* ordered Ba₀.₅Sr₀.₅Mg (Cm, No. 8): r2SCAN width of hyperbolic range 0.00 eV, mean interband ε2 from 800 to 2500 nm 33
* ZnAu₃Mg₄Sr₂ (P-4m2, No. 115): r2SCAN theoretical band gap 0.0 eV
* Zn₃Cs₂SiAs₄ (C222, No. 21): r2SCAN + spin-orbit coupling valence spin splitting 0.00 meV, valence spin splitting coefficient α 0.08 eV Å, conduction spin splitting 0.00 meV, conduction spin splitting coefficient α 0.06 eV Å
* Sn₂CuCa (Cmcm, No. 63): r2SCAN volume 23 Å³/atom